DFT results

- SrIn2Sn2 (space group C2/m): r2SCAN magnetic moment 0.00 μB per formula unit
- La3InAs3 (space group P4/nmm): r2SCAN magnetic moment 0.00 μB per formula unit